Computed values

C<sub>6</sub>H<sub>6</sub>N<sub>2</sub>O<sub>4</sub>S (space group P2<sub>1</sub>) | DFT-HSE06 | computed band-gap energy: 4.17 eV
calcite-type AlBO<sub>3</sub> (space group R-3c) | DD-r2SCANH | computed band-gap energy: 10.12 eV